Task: estimate the r²SCAN result for Ag4Dy3Ge4 [Immm].
Answer: cell volume 438.7 Å³ and number of formula units Z 2

Q: What does rev-vdW-DF2 give for AlB5N3P3 [P-6m2]?
A: The cell volume (12 atoms) is 154.8 Å³.

Task: estimate the rVV10 result for zirconium dichloride [Fmm2].
Answer: cell volume (12 atoms) 265.4 Å³

Task: estimate the r²SCAN result for zirconium diarsenide [I4/mmm].
Answer: cell volume 233.0 Å³ and number of formula units Z 4

Task: estimate the MACE-MPA-0 (machine-learned potential) result for Zn4HfZr3 [P4/mmm].
Answer: cell volume 147.2 Å³ and number of formula units Z 1

Q: What does r2SCAN+rVV10 give for NbNCl2 [Imm2]?
A: The cell volume is 170.0 Å³, the number of formula units Z is 2 and the volume per atom is 21.25 Å³.

Q: What does PBE give for ordered Al0.25In0.75N [P3m1]?
A: The cell volume is 117.4 Å³ and the number of atoms in the cell is 8.

Q: What does PBE+D3 give for hexagonal Li3P [P63/mmc]?
A: The cell volume is 113.3 Å³ and the number of formula units Z is 2.

Task: estimate the HSE06 result for CaO3 [Aea2].
Answer: cell volume 195.7 Å³ and number of formula units Z 4

Task: estimate the RPBE result for SnIn2Ag2Sb [P-4m2].
Answer: cell volume 164.5 Å³ and number of formula units Z 1

Task: estimate the r²SCAN result for KAg2SbS4 [I222].
Answer: cell volume 409.9 Å³, number of formula units Z 2 and volume per atom 25.62 Å³

Task: estimate the LDA+SOC result for Ga4MoVHf [I-4m2].
Answer: cell volume 208.0 Å³ and number of formula units Z 2

Task: estimate the SevenNet-0 (machine-learned potential) result for Ti5Co4Nb [P4/mmm] (remark: doubtful: it relaxed to a cell whose proportions differ from the given one's by over 8%).
Answer: cell volume 141.5 Å³ and number of atoms in the cell 10

Task: estimate the LDA result for Sn3Pb [Pm-3m].
Answer: cell volume (4 atoms) 106.2 Å³

Q: What does r²SCAN give for LiTaF6 [C2/m]?
A: The cell volume (Z = 2) is 225.1 Å³.

Task: estimate the PBE result for AlSb [F-43m].
Answer: cell volume 242.4 Å³, number of formula units Z 4 and volume per atom 30.30 Å³

Task: estimate the HSE06 result for Y8AsP3Sb4 [I4/mmm].
Answer: cell volume 848.8 Å³ and number of formula units Z 2

Q: What does r²SCAN give for Ga2NSb [P3m1]?
A: The cell volume (Z = 2) is 151.4 Å³.

Q: What does r2SCAN+D4 give for NeP2 [P-3m1]?
A: The cell volume (3 atoms) is 68.70 Å³.

Task: estimate the rev-vdW-DF2 result for selenium [C2/m].
Answer: cell volume 107.5 Å³ and number of atoms in the cell 4

Q: What does vdW-DF3-opt1 give for Ta2NbWCo8 [P-4m2]?
A: The cell volume (Z = 1) is 145.1 Å³ and the volume per atom is 12.09 Å³.

Q: What does HSE06+D3 give for BiMg2KTe [Pnma]?
A: The cell volume (Z = 4) is 630.0 Å³.

Q: What does r²SCAN give for NbRb2SeBrCl4 [I4mm]?
A: The cell volume is 545.8 Å³, the number of atoms in the cell is 18 and the volume per atom is 30.32 Å³.

Q: What does PET-OMat-S (machine-learned potential) give for rock-salt BaO [Fm-3m]?
A: The cell volume is 176.6 Å³ and the number of formula units Z is 4.